Computed values

YCoP (P6₃/mmc); r²SCAN; relative change in magnetic moment per unit volumetric strain, (dM/M)/(dV/V): 3.32; bulk modulus (K): 127 GPa
Ta₄Ru₅Sn (P4/mmm); r²SCAN; relative change in magnetic moment per unit volumetric strain, (dM/M)/(dV/V): 2.78; bulk modulus (K): 240 GPa